Simulation summary

## C11H15Cl6NO3 [P21]
r²SCAN+rVV10 results
field gradient Vzz (N): -7.38 ×10²¹ V/m²
field gradient's asymmetry (N): 0.34
quadrupole coupling size (N): 3.65 MHz
highest NQR line (N): 3.04 MHz

## LaPdAu [P-62m]
r²SCAN results
field gradient Vzz (La): -2.29 ×10²¹ V/m²
quadrupole coupling size (La): 11.4 MHz
highest NQR line (La): 2.44 MHz

## ZrP2Se6 [R3]
r²SCAN+rVV10 results
field gradient Vzz (Zr): -4.35 ×10²¹ V/m²
field gradient's asymmetry (Zr): 0.00
quadrupole coupling size (Zr): 18.5 MHz
highest NQR line (Zr): 5.55 MHz

## trigonal BaSn(AsO₄)₂ [P3̄]
r²SCAN results
field gradient Vzz (As): -6.68 ×10²¹ V/m²
field gradient's asymmetry (As): 0.00
quadrupole coupling size (As): 50.2 MHz
highest NQR line (As): 25.1 MHz

## orthorhombic iridium palladium germanide IrPdGe₂ [Pmc2₁]
r²SCAN results
field gradient Vzz (Pd): 5.05 ×10²¹ V/m²
field gradient's asymmetry (Pd): 0.11
quadrupole coupling size (Pd): 80.6 MHz
highest NQR line (Pd): 24.1 MHz

## orthorhombic rubidium platinum protactinium sulfide RbPtPaS₃ [Cmcm]
r²SCAN+rVV10 results
field gradient Vzz (Rb): 2.66 ×10²¹ V/m²
field gradient's asymmetry (Rb): 0.84
quadrupole coupling size (Rb): 8.57 MHz
highest NQR line (Rb): 4.76 MHz

## triclinic ordered Rb₂Ge₀.₅Si₀.₅Te₃ [P1]
r²SCAN+rVV10 results
field gradient Vzz (Ge): -6.51 ×10²¹ V/m²
field gradient's asymmetry (Ge): 0.91
quadrupole coupling size (Ge): 30.8 MHz
highest NQR line (Ge): 4.78 MHz
field gradient Vzz (Si): 2.49 ×10²¹ V/m²
field gradient's asymmetry (Si): 0.94

## rhombohedral barium rhodium oxide BaRh₄O₈ [R3̄m]
r²SCAN results
field gradient Vzz (Ba): -15.7 ×10²¹ V/m²
field gradient's asymmetry (Ba): 0.02
quadrupole coupling size (Ba): 89.7 MHz
highest NQR line (Ba): 44.8 MHz

## triclinic La-Fe-Co compound La₈Fe₂Co [P1̄]
r²SCAN results
field gradient Vzz (Fe): -10.4 ×10²¹ V/m²
field gradient's asymmetry (Fe): 0.44
field gradient Vzz (Co): 11.1 ×10²¹ V/m²
field gradient's asymmetry (Co): 0.24
quadrupole coupling size (Co): 113 MHz
highest NQR line (Co): 24.0 MHz

## orthorhombic rubidium lithium mercury bromide Rb₂LiHgBr₅ [Cmc2₁]
r²SCAN+rVV10 results
field gradient Vzz (Li): -0.055 ×10²¹ V/m²
quadrupole coupling size (Li): 0.053 MHz
highest NQR line (Li): 0.030 MHz

## monoclinic yttrium bismuth selenide YBiSe₃ [P2₁/m]
r²SCAN+rVV10 results
field gradient Vzz (Y): 1.28 ×10²¹ V/m²
field gradient's asymmetry (Y): 0.69
field gradient Vzz (Bi): 7.90 ×10²¹ V/m²
field gradient's asymmetry (Bi): 0.06
quadrupole coupling size (Bi): 80.6 MHz
highest NQR line (Bi): 13.4 MHz

## Ba2CoO4 [Cmcm]
r²SCAN+U results
field gradient Vzz (Ba): 6.35 ×10²¹ V/m²
field gradient's asymmetry (Ba): 0.86
quadrupole coupling size (Ba): 36.2 MHz
highest NQR line (Ba): 20.2 MHz
field gradient Vzz (Co): -4.95 ×10²¹ V/m²
field gradient's asymmetry (Co): 0.42

## orthorhombic yttrium scandium copper germanide Y₂ScCu₄Ge₄ [Immm]
r²SCAN results
field gradient Vzz (Y): 3.07 ×10²¹ V/m²
field gradient's asymmetry (Y): 0.16
field gradient Vzz (Sc): -1.39 ×10²¹ V/m²
field gradient's asymmetry (Sc): 0.83
quadrupole coupling size (Sc): 7.37 MHz
highest NQR line (Sc): 1.46 MHz

## rhombohedral Sc-Zr-Ru-Ga compound ScZr₂Ru₄Ga [R3̄m]
r²SCAN results
field gradient Vzz (Sc): 0.63 ×10²¹ V/m²
field gradient's asymmetry (Sc): 0.00
quadrupole coupling size (Sc): 3.33 MHz
highest NQR line (Sc): 0.714 MHz
field gradient Vzz (Zr): 0.76 ×10²¹ V/m²
field gradient's asymmetry (Zr): 0.00

## tetragonal Zr-Fe-Co compound Zr₃Fe₂Co [P4/mmm]
r²SCAN results
field gradient Vzz (Fe): -0.03 ×10²¹ V/m²
field gradient Vzz (Co): -0.63 ×10²¹ V/m²
field gradient's asymmetry (Co): 0.00
quadrupole coupling size (Co): 6.42 MHz
highest NQR line (Co): 1.38 MHz

## rhombohedral thallium beryllium vanadium fluoride TlBe₂VF₈ [R3̄]
r²SCAN+U results
field gradient Vzz (Tl): 9.95 ×10²¹ V/m²
field gradient's asymmetry (Tl): 0.00
field gradient Vzz (Be): -0.38 ×10²¹ V/m²
field gradient's asymmetry (Be): 0.00
quadrupole coupling size (Be): 0.483 MHz
highest NQR line (Be): 0.242 MHz